DFT results

We ran SCAN on CuWTi2 (space group P4/mmm) and found that its density of states within about 0.2 eV of the Fermi energy is 0.923 states/eV per atom and its mean Fermi velocity ⟨vF⟩ is 3.554 10⁵ m/s.